Simulation summary

evGW0 from r2SCAN run on Mg2HgS3 [Fdd2] finished: smallest direct gap from eigenvalue self-consistent GW0 = 3.47 eV